| Formula | Space group | Theory | Refractive index n at 25° from [100] (λ = 589 nm) | Refractive index n at 24° from [010] (λ = 589 nm) | 589 nm refractive index for polarization 13° off the c-axis |
|---|---|---|---|---|---|
| C₁₆H₁₂O₁₀ | P-1 | r2SCAN+rVV10 shifted to the HSE06 gap | 1.58 | 1.93 | 2.00 |